GGA-PBE predicts that the Ba-Y-In compound BaY4In5 [P4/mmm] has a total spin moment of 0.00 μB/formula unit.

HSE gives the Zr-Mn-Co-Sn compound Zr2MnCo6Sn3 [Immm] (remark: another spin order may be lower) a total spin moment of 11.66 μB/formula unit.

HSE gives the Ru-Co-Cu-Al compound RuCoCuAl [P4mm] (remark: another spin order may be lower) a total spin moment of 2.29 μB/formula unit.

GGA-PBEsol gives the sodium manganese tin telluride Na2MnSnTe4 [P-4] a total spin moment of 0.00 μB/formula unit.

HSE gives Zn6SiO8 [Cm] a total spin moment of 0.00 μB/formula unit.

GGA-PBE predicts that the Fe-Ru-Co-Ni compound FeRuCo2Ni2 [Pm] (remark: another spin order may be lower) has a total spin moment of 6.83 μB/formula unit.

r²SCAN gives AgCuAsO4 [I-4] (remark: other calculations of this phase find no net moment) a total spin moment of 1.00 μB/formula unit.

r²SCAN predicts that TiNb3O6 [R-3] has a total spin moment of 0.00 μB/formula unit.

r²SCAN gives Li2CoCrF7 [C2/m] (remark: another spin order may be lower) a total spin moment of 3.00 μB/formula unit.

GGA-PBE gives the Ba-Al compound BaAl2 [P4/nmm] a total spin moment of 0.00 μB/formula unit.

r²SCAN predicts that the calcium rhenium beryllium boride Ca2Re8BeB7 [Cm] has a total spin moment of 0.00 μB/formula unit.

r²SCAN gives La2O2(CN2) [Fmm2] a total spin moment of 0.00 μB/formula unit.